At the HSE06 level, Ca4Zn (I4/mmm, tetragonal) shows a unit cell volume of 361.9 Å³, a number of formula units Z of 2 and a volume per atom of 36.19 Å³. According to LAK, CuIn3N2S2 (P-4m2, tetragonal) has a unit cell volume of 151.8 Å³, a number of atoms in the cell of 8 and a volume per atom of 18.98 Å³.